2D heterostructure GaTe/ZrSe₃
functional: r2SCAN+rVV10
E_bind: 14.32 meV/Å²
vertical distance between the layers: 3.682 Å
interface dipole: -0.063 eV